Computed values

MoV2Si6 (C222, No. 21) / r2SCAN / ρλ along the worst axis: 48.7 ×10⁻¹⁶ Ω m²
TlPd6Ti (P4/mmm, No. 123) / r2SCAN / ρλ along the worst axis: 35.3 ×10⁻¹⁶ Ω m²